DFT results

Compound  Symmetry  System  Theory  Remark  Result
CaO₁₃P₃Sb₃  P2₁/m  -  r2SCAN  -  ΔE(VB1–VB2) 0.61 eV
BaLa3Al2  Pmc21  -  r2SCAN  -  reflectance at a wavelength of 450 nm 61 %; reflectance at a wavelength of 550 nm 61 %; reflectance at a wavelength of 633 nm 59 %; reflectance at a wavelength of 650 nm 59 %
AlNOZn  Pmc2₁  -  r2SCAN  -  calculated energy gap 2.48 eV
Br₂Cl₄PuTl₂  C2/m  -  r2SCAN+rVV10 shifted to the HSE06 gap  -  n (E ∥ b, λ = 589 nm) 2.06; refractive index at 589 nm normal to the ab plane 2.08; index of refraction along a at a wavelength of 589 nm 2.18
Ba4CaSe5  R-3m  +3.38% shear strain between [0001] and [1-100]  PBEsol  without LO-TO splitting  top zone-centre optical mode 216 cm-1
Mo₂S₃ in contact with AlGaN₂(0001̄)  -  -  r2SCAN  -  interfacial energy γ 2.05 J m⁻²
AsCaSbSrZn  Cmc2₁  -  r2SCAN+rVV10 shifted to the HSE06 gap  -  index of refraction along a at a wavelength of 589 nm 3.75; n (E ∥ b, λ = 589 nm) 3.76; n (E ∥ c, λ = 589 nm) 3.84
Mg-Hf-Al compound MgHf₂Al₃  P6₃/mmc  -  r2SCAN  -  Hf 5d electron count per atom (filled states) 3.2; EF-referenced center of mass of the occupied Hf 5d partial DOS -1.59 eV; Al 3p electron count per atom (filled states) 2.5; EF-referenced center of mass of the occupied Al 3p partial DOS -3.28 eV
strontium iridium aluminum silicide Sr₂Ir₂AlSi  P4mm  -  r2SCAN  -  mean density of states in a window of roughly ±0.4 eV centred on EF 0.458 states/eV per atom
CoFeAlO4  P4122  -  r2SCAN+U  -  E above hull 11 meV atom⁻¹; volumetric mass density 4.82 g/cc
Ti-W compound Ti₃W  Fm3̄m  isolated Al impurity  r2SCAN  it replaces W  enthalpy of solution at saturation -0.37 eV; ΔV on adding the solute 4.3 Å³ per solute atom
lanthanum aluminum germanide La₅Al₂Ge₂  Cmce  -  r2SCAN  -  Ge 4s electron count per atom (filled states) 1.4; EF-referenced center of mass of the occupied Ge 4s partial DOS -7.49 eV; Ge 4p electron count per atom (filled states) 3.0; EF-referenced center of mass of the occupied Ge 4p partial DOS -1.29 eV
AsSbSe₃  P2₁/m  -  r2SCAN+rVV10  -  bulk elastic modulus 24 GPa
AsBi₃Te₆  R3m  -  rVV10  -  formation energy per atom -0.16 eV atom⁻¹
CaBiO3  P21/c  -  r2SCAN  -  Bi 6s electron count per atom (filled states) 1.4; normalized first moment of the occupied Bi 6s projected density of states about the VBM -8.92 eV; Bi 6p electron count per atom (filled states) 1.2; normalized first moment of the occupied Bi 6p projected density of states about the VBM -4.52 eV; O 2p electron count per atom (filled states) 5.1; normalized first moment of the occupied O 2p projected density of states about the VBM -2.78 eV
Ba-Mg-Ni-In compound BaMg₂NiIn  P4/mmm  -  r2SCAN  -  Ba 5d partial density of states at the Fermi level per eV per Ba atom 0.56; Ni 3d partial density of states at the Fermi level per eV per Ni atom 0.35; In 5s partial density of states at the Fermi level per eV per In atom 0.009; In 5p partial density of states at the Fermi level per eV per In atom 0.41